We ran r²SCAN on Ba8Ag2Ga (Cm) and found that its energy above the hull (EAH) is 67 meV/atom, its E_coh per atom is 2.38 eV per atom, its density of states at the Fermi energy is 0.89 per eV per atom, its bare electronic specific heat coefficient γ is 23.2 mJ/(mol K²) and its theoretical density is 4.19 g/cc.
We ran r²SCAN on Ca2NiGe3 (Fmmm) and found that its energy above the hull (EAH) is 15 meV/atom, its E_coh per atom is 4.03 eV per atom, its density of states at the Fermi energy is 0.39 per eV per atom, its bare electronic specific heat coefficient γ is 5.52 mJ/(mol K²) and its theoretical density is 4.68 g/cc.
We ran r2SCAN+rVV10 on BaAg₂GaTe₄ (I-42m) and found that its energy above the hull (EAH) is 45 meV/atom, its E_coh per atom is 3.37 eV per atom, its density of states at the Fermi energy is 0.42 per eV per atom, its bare electronic specific heat coefficient γ is 7.92 mJ/(mol K²), its theoretical density is 6.24 g/cc and its formation energy per atom including spin-orbit coupling is -0.664 eV per atom.
We ran r²SCAN on ScZrRh (Cmcm) and found that its energy above the hull (EAH) is 67 meV/atom, its E_coh per atom is 5.70 eV per atom, its density of states at the Fermi energy is 0.68 per eV per atom, its bare electronic specific heat coefficient γ is 4.83 mJ/(mol K²) and its theoretical density is 6.97 g/cc.
We ran r²SCAN on RhGeO4 (Cmmm) and found that its energy above the hull (EAH) is 69 meV/atom, its E_coh per atom is 4.76 eV per atom, its density of states at the Fermi energy is 0.13 per eV per atom, its bare electronic specific heat coefficient γ is 1.80 mJ/(mol K²) and its theoretical density is 6.67 g/cc.
When MgAgInGa (R3m) is calculated with r²SCAN, the energy above the hull (EAH) is 53 meV/atom, the E_coh per atom is 2.54 eV per atom, the density of states at the Fermi energy is 0.26 per eV per atom, the bare electronic specific heat coefficient γ is 2.44 mJ/(mol K²) and the theoretical density is 6.29 g/cc.
When Sc3AgN (Imma) is calculated with r²SCAN, the energy above the hull (EAH) is 0.0 meV/atom, the E_coh per atom is 4.97 eV per atom, the density of states at the Fermi energy is 0.84 per eV per atom, the bare electronic specific heat coefficient γ is 9.85 mJ/(mol K²) and the theoretical density is 4.97 g/cc.
We ran r²SCAN on MnNi6Rh2 (C2/m) and found that its energy above the hull (EAH) is 40 meV/atom, its E_coh per atom is 4.73 eV per atom, its density of states at the Fermi energy is 0.99 per eV per atom, its bare electronic specific heat coefficient γ is 20.97 mJ/(mol K²) and its theoretical density is 9.66 g/cc.
When Ni5S4 (I-42m) is calculated with r²SCAN, the energy above the hull (EAH) is 62 meV/atom, the E_coh per atom is 4.29 eV per atom, the density of states at the Fermi energy is 0.82 per eV per atom, the bare electronic specific heat coefficient γ is 17.46 mJ/(mol K²) and the theoretical density is 5.39 g/cc.
We ran r²SCAN on Ca2Ag2Si (C2/c) and found that its energy above the hull (EAH) is 63 meV/atom, its E_coh per atom is 3.26 eV per atom, its density of states at the Fermi energy is 0.26 per eV per atom, its bare electronic specific heat coefficient γ is 3.05 mJ/(mol K²) and its theoretical density is 4.81 g/cc.
We ran r²SCAN on La₂Rh₃IrGa₄ (P-4m2) and found that its energy above the hull (EAH) is 12 meV/atom, its E_coh per atom is 5.14 eV per atom, its density of states at the Fermi energy is 0.44 per eV per atom, its bare electronic specific heat coefficient γ is 10.3 mJ/(mol K²), its theoretical density is 9.32 g/cc and its formation energy per atom including spin-orbit coupling is -0.866 eV per atom.
We ran r²SCAN on CrRu4Al3 (P4/mmm) and found that its energy above the hull (EAH) is 14 meV/atom, its E_coh per atom is 5.47 eV per atom, its density of states at the Fermi energy is 0.60 per eV per atom, its bare electronic specific heat coefficient γ is 11.28 mJ/(mol K²) and its theoretical density is 8.45 g/cc.
When RbBeTiSe₃ (P2₁/m) is calculated with r2SCAN+rVV10, the energy above the hull (EAH) is 8 meV/atom, the E_coh per atom is 4.23 eV per atom, the density of states at the Fermi energy is 0.17 per eV per atom, the bare electronic specific heat coefficient γ is 2.34 mJ/(mol K²) and the theoretical density is 4.33 g/cc.
When NH₄ReCl₆ (C2/c) is calculated with r2SCAN+rVV10, the energy above the hull (EAH) is 1 meV/atom, the E_coh per atom is 3.31 eV per atom, the density of states at the Fermi energy is 0.32 per eV per atom, the bare electronic specific heat coefficient γ is 9.0 mJ/(mol K²), the theoretical density is 3.43 g/cc and the formation energy per atom including spin-orbit coupling is -0.808 eV per atom.
When ScNi₈P₂ (C2/m) is calculated with r²SCAN, the energy above the hull (EAH) is 40 meV/atom, the E_coh per atom is 4.87 eV per atom, the density of states at the Fermi energy is 0.65 per eV per atom, the bare electronic specific heat coefficient γ is 16.9 mJ/(mol K²) and the theoretical density is 7.51 g/cc.
When Sc₄Pt₃Ag (R-3m) is calculated with r²SCAN, the energy above the hull (EAH) is 5 meV/atom, the E_coh per atom is 5.57 eV per atom, the density of states at the Fermi energy is 0.60 per eV per atom, the bare electronic specific heat coefficient γ is 11.28 mJ/(mol K²), the theoretical density is 9.98 g/cc and the formation energy per atom including spin-orbit coupling is -1.054 eV per atom.